We ran r²SCAN on Sc8Ru6CoRh (space group Cmmm) (+4.5% uniaxial strain along [010], other dimensions held) and found that its density of states within about 0.4 eV of the Fermi level is 0.739 states/eV per atom, its energy relative to the unstrained cell is 23.94 meV/atom and its uniaxial stress, positive in tension is 10.26 GPa.
We ran r²SCAN on K₃Pd₂O₄ (space group Cmcm) and found that its spin polarisation of current is -100 %.